Simulation summary

Ca2Cu2SbAs in P-6m2 was studied in PET-OMAD-S (machine-learned potential), where its lowest optical phonon at the zone centre (negative if imaginary) equals 41.80 cm⁻¹. Rb2K2Sr3CaAs4 in Fmm2 was studied in r²SCAN, where its lowest optical phonon at the zone centre (negative if imaginary) equals 30.30 cm⁻¹, its mean electronic relative permittivity equals 5.294 and its long-wavelength refractive index (mean over directions) equals 2.301. Al4N3Sb in Pmm2 was studied in HSE, where its lowest optical phonon at the zone centre (negative if imaginary) equals 111.3 cm⁻¹. orthorhombic TaPd3 in Pmmn was studied in MACE-MPA-0 (machine-learned potential), where its lowest optical phonon at the zone centre (negative if imaginary) equals 78.09 cm⁻¹. orthorhombic YTeBr in Pmmn (-1% biaxial strain in the (001) plane) was studied in LDA, where its lowest optical phonon at the zone centre (negative if imaginary) equals 49.67 cm⁻¹. CoPt3Si8 in Cmmm was studied in GGA-PBEsol, where its lowest optical phonon at the zone centre (negative if imaginary) equals 60.10 cm⁻¹, its electron-phonon coupling constant λ equals 0.226 and its electrons' mean free path at 300 K equals 19.00 nm. Within r²SCAN, ZnO (-1% biaxial strain in the (10-10) plane) is found to have a lowest optical phonon at the zone centre (negative if imaginary) of 90.28 cm⁻¹. LaYO3 in P63/mmc was studied in GGA-PBEsol, where its lowest optical phonon at the zone centre (negative if imaginary) equals 67.57 cm⁻¹. orthorhombic Hf2MgN in Cmcm (on the lattice of Hf2ZnN) was studied in PET-OMat-S (machine-learned potential), where its lowest optical phonon at the zone centre (negative if imaginary) equals 93.21 cm⁻¹. Within GGA-PBEsol, monoclinic FrAu2CuSe2 in C2/m (on the lattice of FrAu2CuS2) is found to have a lowest optical phonon at the zone centre (negative if imaginary) of 38.71 cm⁻¹, a mean electronic relative permittivity of 6.959 and a long-wavelength refractive index (mean over directions) of 2.638. tetragonal TaMn4Mo5 in P4/mmm was studied in PET-OMat-S (machine-learned potential), where its lowest optical phonon at the zone centre (negative if imaginary) equals 53.72 cm⁻¹. orthorhombic MgSn2Sb2 in Cmc21 was studied in r²SCAN, where its lowest optical phonon at the zone centre (negative if imaginary) equals 32.03 cm⁻¹. Within PET-MAD-S 1.6 (machine-learned potential), hexagonal CdSe is found to have a lowest optical phonon at the zone centre (negative if imaginary) of 40.63 cm⁻¹. orthorhombic ordered Hg0.5Zn0.5Se in Pmc21 was studied in r²SCAN, where its lowest optical phonon at the zone centre (negative if imaginary) equals 21.54 cm⁻¹. Within r²SCAN, orthorhombic Rh2Sn3Pb in Fmm2 (at 3 GPa) is found to have a lowest optical phonon at the zone centre (negative if imaginary) of 85.38 cm⁻¹. rhombohedral ordered HgS0.25Se0.75 in R-3m was studied in PET-OMat-S (machine-learned potential), where its lowest optical phonon at the zone centre (negative if imaginary) equals -108.4 cm⁻¹. Within GGA-PBEsol, CsRbAuF6 in Cm is found to have a lowest optical phonon at the zone centre (negative if imaginary) of 53.32 cm⁻¹. Within r²SCAN, trigonal BaFeAsO6 in P312 (on the lattice of BaRuAsO6) is found to have a lowest optical phonon at the zone centre (negative if imaginary) of 86.48 cm⁻¹. Within GGA-PBEsol, GaAl2P3 in C2221 is found to have a lowest optical phonon at the zone centre (negative if imaginary) of 96.79 cm⁻¹, a mean lattice thermal conductivity at 300 K of 33.16 W/(m K) and a mean lattice thermal conductivity at 300 K with a single isotope of each element of 33.77 W/(m K). Within r²SCAN, RuGe2 in C2/m (at 5 GPa) is found to have a lowest optical phonon at the zone centre (negative if imaginary) of 130.0 cm⁻¹. Within GGA-PBEsol, tetragonal WAl in P4/nmm is found to have a lowest optical phonon at the zone centre (negative if imaginary) of 150.5 cm⁻¹. monoclinic CdHg2TeSSe in P21 was studied in Stillinger-Weber (force field), where its lowest optical phonon at the zone centre (negative if imaginary) equals 48.83 cm⁻¹. Within r²SCAN, monoclinic In3AlSbPAs2 in Cm is found to have a lowest optical phonon at the zone centre (negative if imaginary) of 38.87 cm⁻¹. cubic Pt7Ag in Fm-3m (on the lattice of Pt7Ni) was studied in GGA-PBEsol, where its lowest optical phonon at the zone centre (negative if imaginary) equals 99.00 cm⁻¹.